DFT results

## Zr4NiPt3Ge4 (Pm), -1.5% uniaxial strain along [010]
r2SCAN results
maximum distance from Pt to its first-shell neighbors: 3.212 Å
average Poisson strain: 0.485 %